First-principles data

Compound	Symmetry	Functional	Remark	Result
ZrGe	Pnma	r2SCAN	-	unit-cell volume (Z = 4) 150.5 Å³
Ga2Se2S	Cm	r2SCAN+D3(BJ)	-	unit cell volume 443.4 Å³; number of atoms in the cell 20
GaYN2	#115	PBEsol	-	unit-cell volume 57.75 Å³; number of atoms in the cell 4; volume per atom 14.44 Å³
ScRh2Sn	#225	r2SCAN	-	cell volume 263.0 Å³; number of atoms in the cell 16
Ca5(BO3)3F	#8	r2SCAN	-	conventional cell volume 452.2 Å³; number of formula units Z 2
La3YS6	#156	MACE-MPA-0 (machine-learned potential)	-	volume of the unit cell (Z = 1) 261.9 Å³; volume per atom 26.19 Å³
ZrHfZn	#107	HSE06	-	conventional cell volume 121.7 Å³; number of atoms in the cell 6; volume per atom 20.28 Å³
Gd2PtAl6Si4	#166	PBE	-	unit-cell volume (hexagonal axes, 39 atoms) 772.6 Å³
GaIn3As4	R3m	PBE	-	unit cell volume (hexagonal axes) 675.4 Å³; number of formula units Z 3
YBi15O24	Pm	r2SCAN	-	unit cell volume 682.0 Å³; number of atoms in the cell 40
CuMnAs	#129	r2SCAN	not the ground state; doubtful: it relaxed to a cell whose proportions differ from the given one's by over 8%	cell volume (Z = 2) 91.66 Å³
MgScCuZn	F-43m	WC	-	cell volume (Z = 4) 260.7 Å³
TlInP2Se6	#148	r2SCAN+rVV10	-	unit cell volume (hexagonal axes) 1674 Å³; number of formula units Z 6
SrPbCrReO6	#216	MACE-MPA-0 (machine-learned potential)	-	volume of the conventional unit cell (40 atoms) 508.5 Å³; volume per atom 12.71 Å³
Ta3CoB4	#187	r2SCAN	-	cell volume V (Z = 1) 88.40 Å³
Ac2BiO2	#64	r2SCAN	-	unit cell volume (Z = 8) 1052 Å³
InTiO3	#14	r2SCAN+U	-	volume of the conventional unit cell (20 atoms) 272.4 Å³
Ga3AlN3Sb	#160	r2SCAN	-	cell volume V (hexagonal axes) 355.1 Å³; number of formula units Z 3
BiSbOS2	#8	r2SCAN	-	unit cell volume (Z = 4) 466.3 Å³
Ta5CoRu5Pt	#44	r2SCAN	-	unit cell volume (24 atoms) 365.3 Å³; volume per atom 15.22 Å³
TiPtNiGa	F-43m	r2SCAN	-	unit cell volume 223.2 Å³; number of formula units Z 4
chalcopyrite CdGeP2	I-42d	PBEsol	-	volume of the conventional unit cell (Z = 4) 354.9 Å³; volume per atom 22.18 Å³
AgCd2GaS4	#31	PBE0	-	volume of the conventional unit cell 377.8 Å³; number of formula units Z 2
Sr2SbNbO6	#123	PBE	-	unit cell volume 147.1 Å³; number of formula units Z 1